DFT-r2SCAN predicts that Sr$_2$Au$_6$Ge$_3$ (space group P$\bar{6}$2m) has a ρ × λ (worst axis) of 27.1 ×10⁻¹⁶ Ω m².